First-principles data

With r²SCAN, we obtain for LaPt5Sn2 [Immm] a reflectance (450 nm) of 50 %, a reflectance (550 nm) of 58 %, a reflectance (633 nm) of 58 % and a reflectance (650 nm) of 59 %.
With r²SCAN, we obtain for La2Ni4CuP3 [P-4m2, No. 115] a bulk modulus of 140 GPa.
Calculations on the (105) surface of Mn3Cu2 [I4/mmm] with r²SCAN yield a surface energy of 1.76 J/m².
With r²SCAN, we obtain for SrBiF6 [R-3m, No. 166] a Curie Weiss temperature of 277 K.
Calculations on Pd5Pt5Al2 [C2/m] with r²SCAN yield an elastic constant (C11) of 267 GPa, an elastic constant (C12) of 185 GPa, an elastic constant (C13) of 181 GPa, an elastic constant (C22) of 268 GPa, an elastic constant (C23) of 192 GPa and an elastic constant (C33) of 265 GPa.
Calculations on trigonal PuGa3 with r²SCAN yield a states at Fermi level with spin-orbit coupling of 0.63 per eV per atom.
With r2SCAN+rVV10, we obtain for Cu2GaSnTe4 [I-42m, No. 121] a states at the Fermi level per eV per atom of its element (Cu 3d) of 0.11, a states at the Fermi level per eV per atom of its element (Ga 4s) of 0.020, a states at the Fermi level per eV per atom of its element (Ga 4p) of 0.10, a states at the Fermi level per eV per atom of its element (Sn 5s) of 0.47, a states at the Fermi level per eV per atom of its element (Sn 5p) of 0.11 and a states at the Fermi level per eV per atom of its element (Te 5s) of 0.019.
With r2SCAN+rVV10, we obtain for Pnma YF3(101) on P-3m1 La2O3(0001) a work of separation of 1.25 J/m², a shortest distance across of 2.14 Å and an interface dipole of 0.80 eV.
Calculations on C6H4ClOTl [I-4, No. 82] with r2SCAN+rVV10 yield an elastic constant (C16) of -1.3 GPa.
With r2SCAN and r2SCAN+rVV10, we obtain for LaAgTe2 [P21/c, No. 14] a static dielectric constant of 19.3.
Calculations on Cs5KF6 [C2/m] with r²SCAN yield a nearest neighbours (K–F) of 2.77 Å and a nearest neighbours (Cs–F) of 2.94 Å.
Calculations on AgBSe2 [Cc] with r²SCAN yield an electrons per atom (filled shells, Ag 4d) of 9.9, a band centre from the valence band top (filled shells, Ag 4d) of -3.38 eV, an electrons per atom (filled shells, B 2p) of 2.3, an electrons per atom (filled shells, Se 4p) of 4.4 and a band centre from the valence band top (filled shells, Se 4p) of -3.23 eV.
Calculations on Rb2MgCdF6 [Fm-3m, No. 225] with HSE12s yield an electron effective mass of 0.54 electron masses.
Calculations on ScTiNi2Sn2 [R3m, No. 160] with r²SCAN yield a mean Bader basin volume (Sc) of 11.4 Å³, a mean Bader basin volume (Ti) of 11.4 Å³, a mean Bader basin volume (Ni) of 17.9 Å³ and a mean Bader basin volume (Sn) of 25.3 Å³.
Calculations on a tellurium-site vacancy (V_{Te}) in copper tantalum telluride [P-43m, No. 215] (under the most favorable growth conditions for the defect) with r2SCAN+rVV10 with HSE06 band edges yield a formation energy with Fermi level in mid gap of 3.26 eV.
Calculations on KYMgSe3 [Cmcm, No. 63] with r2SCAN+rVV10 yield a hole mass (along b) of 1.1 m_e, a hole mass (along a) of 1.2 m_e and a hole mass (along c) of 4.9 m_e.
Calculations on ScPTe [P4/nmm, No. 129] with SCAN+rVV10 yield a density of states within about 0.2 eV of the Fermi level of 0.416 states/eV per atom.
Calculations on Cm2Ni2Cu [Immm, No. 71] with r²SCAN yield a quadrupole coupling size (Cu) of 30.3 MHz and a highest NQR line (Cu) of 17.3 MHz.
With r2SCAN+rVV10, we obtain for RbLi2Au2Sb2 [R-3m, No. 166] a field gradient Vzz (Rb) of -1.62 ×10²¹ V/m², a field gradient's asymmetry (Rb) of 0.00, a quadrupole coupling size (Rb) of 5.23 MHz, a highest NQR line (Rb) of 2.61 MHz, a field gradient Vzz (Li) of 0.02 ×10²¹ V/m² and a field gradient Vzz (Sb) of -26.3 ×10²¹ V/m².
With GGA-PBEsol, we obtain for B3PAsSb [P3m1, No. 156] a bulk modulus of 133 GPa.
Calculations on the (10-10) surface of SrSiF6 [R-3m] with r2SCAN+rVV10 yield a surface energy of 0.54 J/m².
Calculations on the (001) surface of Cs3HgCl5 [Pnma] (ending in Cl over Cs) with r2SCAN+rVV10 yield a filled surface states above valence top of 0.11 eV and a tensile surface stress averaged over directions of 0.1 N/m.
With r²SCAN, we obtain for a (010) slab of Y3Ge4 [Cmcm, No. 63] (terminated by a half-occupied layer of Ge over Y) a surface energy of 0.93 J/m².
In experiments on HfO2 (phase not stated), the Poisson's ratio is 0.25 (bulk value). Calculations on rutile hafnium oxide with HSE (remark: doubtful: two programs disagree under PBEsol) yield an elastic constant C33 of 493.4 GPa and a Poisson's ratio (Hill average) of 0.291.
Calculations on ZrAgAl [P-62m, No. 189] with DFT-LDA yield a density of states within about 0.2 eV of the Fermi level of 0.402 states/eV per atom.
Calculations on V5RuSi2 [P-4m2] with r²SCAN yield a root mean square Fermi speed of 0.30 ×10⁶ m/s, a coupling weighted logarithmic mean phonon energy of 30 meV, a coupling weighted root mean square phonon energy of 32 meV, a lambda times mean square phonon energy of 430 meV², a phonon energy below which half of lambda lies of 32 meV and a highest phonon energy of 51 meV.
With r2SCAN and r2SCAN+rVV10, we obtain for Ba2GeS5 [Cm, No. 8] a highest polar longitudinal frequency of 494 cm-1.
With GGA-PBEsol, we obtain for Li2RuZnC6N6 [Fm-3m, No. 225] (remark: without LO-TO splitting) a highest zone-center phonon of 2200 cm⁻¹.
With HSE, we obtain for Ba2CuO2I [P21/m, No. 11] a calculated least direct gap of 3.89 eV, a calculated band gap with spin-orbit coupling of 3.88 eV and a calculated least direct gap with spin-orbit coupling of 3.88 eV.
With r²SCAN, we obtain for Na2BaInF8 [P2/m, No. 10] a nearest neighbours (F–F) of 1.96 Å, a nearest neighbours (In–F) of 2.04 Å, a nearest neighbours (Na–F) of 2.21 Å and a nearest neighbours (Ba–F) of 2.57 Å.
Calculations on Rb2AuO2 [I4/mmm, No. 139] with r2SCAN+rVV10 yield an electron density of states mass of 10 m_e, an effective density of conduction states at 300 K of 8e+20 per cm³, a distance to the next conduction band of its spin of 2.63 eV, a hole mass of 12 m_e, a hole density of states mass of 10 m_e and an effective density of valence states at 300 K of 8.1e+20 per cm³.
Calculations on Sc8ZrN6 [R-3, No. 148] with r²SCAN yield a nearest neighbours (Sc–N) of 2.17 Å and a nearest neighbours (Zr–N) of 2.30 Å.